DFT results

| Crystal | Symmetry | Functional | Remark | Result |
|---|---|---|---|---|
| orthorhombic Ni2O3 (nickelic oxide) | Fddd, no. 70 | r2SCAN+U | - | unit cell volume (Z = 16) 790.4 Å³ |
| rhombohedral RhHgF6 | R-3, no. 148 | SevenNet-0 (machine-learned potential) | - | unit cell volume (hexagonal axes) 355.8 Å³; number of atoms in the cell 24; volume per atom 14.82 Å³ |
| MoNi4Pd2Zn | P-4m2 | PBEsol | - | unit-cell volume 98.26 Å³; number of atoms in the cell 8 |
| monoclinic PuSc2Li3Se6 | C2/m, no. 12 | r²SCAN | - | unit cell volume (Z = 2) 525.8 Å³ |
| hexagonal Pt3Ti3Si2Ge | P-6, no. 174 | r²SCAN | - | cell volume V (9 atoms) 135.8 Å³; volume per atom 15.09 Å³ |
| monoclinic Li4Ca3O8B2 | C2/m, no. 12 | r²SCAN | - | unit cell volume (Z = 2) 371.6 Å³ |
| tetragonal Co2RhTi3 | P4/mmm, no. 123 | PBEsol | - | cell volume (Z = 1) 79.61 Å³ |
| orthorhombic InSc2YN4 | Cmme, no. 67 | PBEsol | - | unit cell volume (Z = 4) 393.3 Å³ |
| monoclinic Ge8Sn4SeSTe10 | Cm, no. 8 | r²SCAN | - | volume of the conventional unit cell (48 atoms) 1379 Å³; volume per atom 28.72 Å³ |
| monoclinic Ti2UNa2S6 | C2/m, no. 12 | r²SCAN | - | unit-cell volume (22 atoms) 474.5 Å³ |
| rhombohedral InSbTe2 | R-3m, no. 166 | r2SCAN+rVV10 | - | unit cell volume (hexagonal axes) 376.0 Å³; number of atoms in the cell 12 |
| InGa2AlSb4 | Pmm2 | r²SCAN | - | conventional cell volume (8 atoms) 244.0 Å³; volume per atom 30.50 Å³ |
| rhombohedral As10S12O12 | R-3m, no. 166 | HSE06+D3 | - | unit cell volume (hexagonal axes, 102 atoms) 2565 Å³ |
| orthorhombic Rh4YGe2 | Pnma, no. 62 | r²SCAN | - | cell volume V (28 atoms) 435.1 Å³; volume per atom 15.54 Å³ |
| orthorhombic FeLa4Sb2Se10 | Pbcm, no. 57 | revPBE+D3 | D3 may have made this false | conventional cell volume 1661 Å³; number of formula units Z 4 |
| monoclinic Sr(ClO4)2 (strontium perchlorate) | C2/m, no. 12 | r²SCAN | - | unit-cell volume (Z = 2) 280.5 Å³ |